LaCrPoO6 in P-31c, #163 was studied in r2SCAN, where its magnetic moment equals 0.00 μB per formula unit.